{"compound": "Fe₃Rh₂Pt", "space_group": "P4/mmm, tetragonal", "method": "DFT-r2SCAN", "energy above the ground-state hull [meV/atom]": 39, "cohesive energy [eV per atom]": 5.32, "N(EF) [per eV per atom]": 0.52, "γ_band [mJ/(mol K²)]": 7.32, "volumetric mass density [g cm⁻³]": 11.71, "DFT+SOC formation energy [eV per atom]": -0.224}
{"compound": "YCr₂Al₂₀", "space_group": "Fd-3m, cubic", "method": "DFT-r2SCAN", "heat capacity at constant volume (50 K) [J/(mol K)]": 76, "heat capacity at constant volume (100 K) [J/(mol K)]": 255, "heat capacity at constant volume (200 K) [J/(mol K)]": 446, "heat capacity at constant volume (298 K) [J/(mol K)]": 508, "heat capacity at constant volume (600 K) [J/(mol K)]": 557, "heat capacity at constant volume (1000 K) [J/(mol K)]": 568}
{"compound": "Cu₂MgSbSe₄", "space_group": "I-42m, tetragonal", "method": "r²SCAN+rVV10", "energy above the ground-state hull [meV/atom]": 98, "cohesive energy [eV per atom]": 3.40, "N(EF) [per eV per atom]": 0.44, "γ_band [mJ/(mol K²)]": 8.40, "volumetric mass density [g cm⁻³]": 5.01, "DFT+SOC formation energy [eV per atom]": -0.439}
{"compound": "Ba₄Au₂In", "space_group": "Cmmm, orthorhombic", "method": "DFT-r2SCAN", "energy above the ground-state hull [meV/atom]": 60, "cohesive energy [eV per atom]": 3.06, "N(EF) [per eV per atom]": 0.89, "γ_band [mJ/(mol K²)]": 14.63, "volumetric mass density [g cm⁻³]": 6.51, "DFT+SOC formation energy [eV per atom]": -0.573}
{"compound": "V3B4", "space_group": "Immm", "method": "PBEsol+DMFT", "electronic heat capacity coefficient [mJ/(mol K²)]": 7.861}
{"compound": "Zr3RuGa3Ge2", "space_group": "P-62m", "method": "DFT-r2SCAN", "energy above the ground-state hull [meV/atom]": 86, "cohesive energy [eV per atom]": 5.04, "N(EF) [per eV per atom]": 0.59, "γ_band [mJ/(mol K²)]": 12.51, "volumetric mass density [g cm⁻³]": 7.77}
{"compound": "YAu₆Si₂", "space_group": "P4/mmm, tetragonal", "method": "DFT-r2SCAN", "energy above the ground-state hull [meV/atom]": 10, "cohesive energy [eV per atom]": 4.14, "N(EF) [per eV per atom]": 0.31, "γ_band [mJ/(mol K²)]": 6.66, "volumetric mass density [g cm⁻³]": 13.57, "DFT+SOC formation energy [eV per atom]": -0.370}
{"compound": "Rb₂Pd₃S₄", "space_group": "Fddd, orthorhombic", "method": "DFT-r2SCAN", "heat capacity at constant volume (50 K) [J/(mol K)]": 80.1, "heat capacity at constant volume (100 K) [J/(mol K)]": 137.7, "heat capacity at constant volume (200 K) [J/(mol K)]": 191.7, "heat capacity at constant volume (298 K) [J/(mol K)]": 207.9, "heat capacity at constant volume (600 K) [J/(mol K)]": 220.5, "heat capacity at constant volume (1000 K) [J/(mol K)]": 223.2}
{"compound": "Heusler Co₂FeSi", "method": "DFT-r2SCAN", "constant-pressure heat capacity at 300 K [J/(mol K)]": 89.2, "specific heat (300 K) [J/(g K)]": 0.443, "electronic contribution to the heat capacity [J/(mol K)]": 0.4}
{"compound": "Ni6Ge2As", "space_group": "P-62m", "method": "DFT-r2SCAN", "energy above the ground-state hull [meV/atom]": 20, "cohesive energy [eV per atom]": 4.53, "N(EF) [per eV per atom]": 0.22, "γ_band [mJ/(mol K²)]": 4.59, "volumetric mass density [g cm⁻³]": 8.83}
{"compound": "VW", "space_group": "Fd-3m, cubic", "method": "PBEsol+DMFT", "electronic heat capacity coefficient [mJ/(mol K²)]": 5.666}
{"compound": "LaTiGe", "space_group": "P4/nmm, tetragonal", "method": "DFT-r2SCAN", "energy above the ground-state hull [meV/atom]": 6, "cohesive energy [eV per atom]": 4.89, "N(EF) [per eV per atom]": 0.51, "γ_band [mJ/(mol K²)]": 3.60, "volumetric mass density [g cm⁻³]": 6.02}